We ran r2SCAN on Ga3AgPt12 [P4/mmm] and found that its permittivity at 633 nm (ε1) is -2.9 and its permittivity at 633 nm (ε2) is 34.

We ran r2SCAN on AuCuMg2 [Fm-3m] and found that its mean Bader basin volume (Mg) is 5.7 Å³, its mean Bader basin volume (Cu) is 21.1 Å³ and its mean Bader basin volume (Au) is 32.7 Å³.

When Pt2MgLa2 [P4/mbm] is calculated with r2SCAN, the field gradient Vzz (La) is -6.22 ×10²¹ V/m², the quadrupole coupling size (La) is 31.0 MHz, the highest NQR line (La) is 6.64 MHz, the field gradient Vzz (Mg) is 0.74 ×10²¹ V/m² and the field gradient's asymmetry (Mg) is 0.00.

When CaMg2P2 [P-3m1] is calculated with LDA, the electron effective mass is 0.39 m_e.

We ran HSE06 on MnAg2SiS4 [I-42m] and found that its calculated least direct gap is 2.71 eV.

We ran r2SCAN with spin–orbit coupling on Fe2Ta3 [P4/mmm] and found that its spin magnetisation is 0.30 T.

When InAg3Mg [P2_1/c] is calculated with r2SCAN, the field gradient Vzz (Mg) is -0.60 ×10²¹ V/m², the field gradient's asymmetry (Mg) is 0.45, the quadrupole coupling size (Mg) is 2.91 MHz, the highest NQR line (Mg) is 0.841 MHz, the field gradient Vzz (In) is 5.82 ×10²¹ V/m² and the field gradient's asymmetry (In) is 0.87.

When HfZr2Se6 [P-31m] is calculated with r2SCAN+rVV10, the bulk over shear modulus is 1.43, the longitudinal sound speed is 3.33 km/s, the transverse sound speed is 2.00 km/s, the mean sound speed is 2.21 km/s, the Debye temperature is 224 K and the minimum lattice thermal conductivity is 0.47 W/(m K).

We ran r2SCAN on Sr7Ge3N2 [Cmmm] and found that its plasma frequency is 1.64 eV, its rms Fermi velocity is 3.51 ×10⁵ m/s, its resistivity times mean free path is 72.7 ×10⁻¹⁶ Ω m², its lowest plasma frequency is 0.54 eV, its highest plasma frequency is 2.23 eV and its resistivity times mean free path along best axis is 39.3 ×10⁻¹⁶ Ω m².

When a neutral Hg monovacancy in HgNa2Br4 [Cmmm] (28-atom cell) is calculated with r2SCAN+D4, the net spin moment of the cell is 2 μB and the largest spin moment on one atom is 0.192 μB.

When CaLa2HfO6 [P21/c] is calculated with r2SCAN, the rms displacement along one axis at 298 K (Ca) is 0.072 Å, the rms displacement along one axis at 298 K (La) is 0.078 Å, the rms displacement along one axis at 298 K (Hf) is 0.061 Å and the rms displacement along one axis at 298 K (O) is 0.095 Å.

When CuVTe2 [P2_1/m] (spins up-down-up-down) is calculated with HSE06, the largest spin moment on one atom is 1.964 μB.